ordered GeSe0.5S1.5 in No. 5 by PBEsol => GeSe2–GeS2 mixing energy (I-42d endmembers as reference) 2.974 meV atom⁻¹